Simulation summary

Within r2SCAN+U, CuMn7(PO4)12 in P1, triclinic is found to have an occupation n_3d per Cu atom of 8.9, an occupied Cu 3d band centre relative to EF of -4.86 eV, an occupation n_3d per Mn atom of 4.7, an occupied Mn 3d band centre relative to EF of -4.27 eV, an occupation n_3p per P atom of 1.0 and an occupied P 3p band centre relative to EF of -5.13 eV.
N-type conduction in Cu3VO4 in I-42m, tetragonal was studied in r2SCAN + SOC (remark: The undoped crystal's own electrons and holes change the coefficient by 10 μV/K or more up to 10¹⁹ per cm³ at 600 K and up to 10¹⁹ at 900 K, and the second set's often at heavier doping and lower temperature too. Those values hang on the gap, and on giving electrons and holes the same relaxation time. r2SCAN usually makes a gap too narrow. HSE06 gives these bands a gap of 1.79 eV), where its thermoelectric power (TEP) at 300 K with doping of 1e+18 per cubic centimetre equals -427 μV K⁻¹, its thermoelectric power (TEP) at 300 K with doping of 1e+19 per cubic centimetre equals -234 μV K⁻¹, its thermoelectric power (TEP) at 300 K with doping of 1e+20 per cubic centimetre equals -81 μV K⁻¹ and its thermoelectric power (TEP) at 300 K with doping of 1e+21 per cubic centimetre equals -28 μV K⁻¹.
An isolated Pd solute atom in C40 TaSi2 in P6222, hexagonal was studied in DFT (r2SCAN) (remark: it replaces Si), where its solution energy referenced to the solute chemical potential at saturation equals 1.48 eV and its solute relaxation volume equals 5.3 Å³ per solute atom.
BaCuSn2Se4 in Cmcm was studied in r2SCAN+rVV10, where its ⟨ε2^inter⟩ (800–2500 nm) equals 6.3.